Calculated properties

According to DFT-r2SCAN, ZrS2 (space group No. 11) has a root mean square displacement (RMSD) of Zr along the crystallographic a axis at 298 K of 0.081 Å, a square root of the b-axis mean-square displacement of Zr at 298 K of 0.078 Å, an rms thermal displacement of Zr atoms parallel to c at 298 K of 0.079 Å, a root mean square displacement (RMSD) of S along the crystallographic a axis at 298 K of 0.083 Å, a square root of the b-axis mean-square displacement of S at 298 K of 0.089 Å and an rms thermal displacement of S atoms parallel to c at 298 K of 0.077 Å.
At the DFT-r2SCAN level, ThCr2Si2-type SrCo2Si2 (space group I4/mmm) shows an rms thermal displacement of Sr atoms parallel to c at 298 K of 0.080 Å, an rms displacement of Sr perpendicular to c at 298 K of 0.079 Å, an rms thermal displacement of Co atoms parallel to c at 298 K of 0.084 Å, an rms displacement of Co perpendicular to c at 298 K of 0.063 Å, an rms thermal displacement of Si atoms parallel to c at 298 K of 0.099 Å and an rms displacement of Si perpendicular to c at 298 K of 0.068 Å.
At the DFT-r2SCAN level, Gd2CaO4 (space group No. 62) shows a root mean square displacement (RMSD) of Ca along the crystallographic a axis at 298 K of 0.093 Å, a square root of the b-axis mean-square displacement of Ca at 298 K of 0.108 Å, an rms thermal displacement of Ca atoms parallel to c at 298 K of 0.091 Å, a root mean square displacement (RMSD) of Gd along the crystallographic a axis at 298 K of 0.074 Å, a square root of the b-axis mean-square displacement of Gd at 298 K of 0.061 Å and an rms thermal displacement of Gd atoms parallel to c at 298 K of 0.073 Å.
According to DFT-r2SCAN, Ti3Nb2C4 (space group C2/m) has a root mean square displacement (RMSD) of Ti along the crystallographic a axis at 298 K of 0.051 Å, a square root of the b-axis mean-square displacement of Ti at 298 K of 0.053 Å, an rms thermal displacement of Ti atoms parallel to c at 298 K of 0.051 Å, a root mean square displacement (RMSD) of Nb along the crystallographic a axis at 298 K of 0.052 Å, a square root of the b-axis mean-square displacement of Nb at 298 K of 0.050 Å and an rms thermal displacement of Nb atoms parallel to c at 298 K of 0.051 Å.
According to DFT-r2SCAN, LiLa2SbO6 (space group P21/c) has a root mean square displacement (RMSD) of Sb along the crystallographic a axis at 298 K of 0.061 Å, a square root of the b-axis mean-square displacement of Sb at 298 K of 0.063 Å, an rms thermal displacement of Sb atoms parallel to c at 298 K of 0.061 Å, a root mean square displacement (RMSD) of O along the crystallographic a axis at 298 K of 0.088 Å, a square root of the b-axis mean-square displacement of O at 298 K of 0.091 Å and an rms thermal displacement of O atoms parallel to c at 298 K of 0.088 Å.
According to DFT-r2SCAN, KEuMo2O8 (space group P-1) has a root mean square displacement (RMSD) of Mo along the crystallographic a axis at 298 K of 0.083 Å, a square root of the b-axis mean-square displacement of Mo at 298 K of 0.094 Å, an rms thermal displacement of Mo atoms parallel to c at 298 K of 0.090 Å, a root mean square displacement (RMSD) of O along the crystallographic a axis at 298 K of 0.110 Å, a square root of the b-axis mean-square displacement of O at 298 K of 0.114 Å and an rms thermal displacement of O atoms parallel to c at 298 K of 0.115 Å.
At the DFT-r2SCAN level, ScO2 (space group No. 12) shows a root mean square displacement (RMSD) of Sc along the crystallographic a axis at 298 K of 0.059 Å, a square root of the b-axis mean-square displacement of Sc at 298 K of 0.059 Å, an rms thermal displacement of Sc atoms parallel to c at 298 K of 0.059 Å, a root mean square displacement (RMSD) of O along the crystallographic a axis at 298 K of 0.063 Å, a square root of the b-axis mean-square displacement of O at 298 K of 0.072 Å and an rms thermal displacement of O atoms parallel to c at 298 K of 0.069 Å.
At the DFT-r2SCAN level, AuAgBaS2 (space group No. 67) shows a root mean square displacement (RMSD) of Au along the crystallographic a axis at 298 K of 0.125 Å, a square root of the b-axis mean-square displacement of Au at 298 K of 0.109 Å, an rms thermal displacement of Au atoms parallel to c at 298 K of 0.154 Å, a root mean square displacement (RMSD) of S along the crystallographic a axis at 298 K of 0.133 Å, a square root of the b-axis mean-square displacement of S at 298 K of 0.129 Å and an rms thermal displacement of S atoms parallel to c at 298 K of 0.117 Å.
According to r²SCAN+rVV10, TlKO (space group No. 12) has a root mean square displacement (RMSD) of K along the crystallographic a axis at 298 K of 0.134 Å, a square root of the b-axis mean-square displacement of K at 298 K of 0.132 Å, an rms thermal displacement of K atoms parallel to c at 298 K of 0.134 Å, a root mean square displacement (RMSD) of Tl along the crystallographic a axis at 298 K of 0.126 Å, a square root of the b-axis mean-square displacement of Tl at 298 K of 0.116 Å and an rms thermal displacement of Tl atoms parallel to c at 298 K of 0.124 Å.
According to r²SCAN+rVV10, NdBr3 (space group No. 63) has a root mean square displacement (RMSD) of Nd along the crystallographic a axis at 298 K of 0.087 Å, a square root of the b-axis mean-square displacement of Nd at 298 K of 0.133 Å, an rms thermal displacement of Nd atoms parallel to c at 298 K of 0.102 Å, a root mean square displacement (RMSD) of Br along the crystallographic a axis at 298 K of 0.115 Å, a square root of the b-axis mean-square displacement of Br at 298 K of 0.124 Å and an rms thermal displacement of Br atoms parallel to c at 298 K of 0.116 Å.
At the DFT-r2SCAN level, Bi4CaO9 (space group No. 13) shows a root mean square displacement (RMSD) of Ca along the crystallographic a axis at 298 K of 0.088 Å, a square root of the b-axis mean-square displacement of Ca at 298 K of 0.093 Å, an rms thermal displacement of Ca atoms parallel to c at 298 K of 0.087 Å, a root mean square displacement (RMSD) of Bi along the crystallographic a axis at 298 K of 0.077 Å, a square root of the b-axis mean-square displacement of Bi at 298 K of 0.084 Å and an rms thermal displacement of Bi atoms parallel to c at 298 K of 0.072 Å.
At the r²SCAN+U level, MnCrSnO6 (space group P42nm) shows an rms thermal displacement of O atoms parallel to c at 298 K of 0.062 Å and an rms displacement of O perpendicular to c at 298 K of 0.073 Å.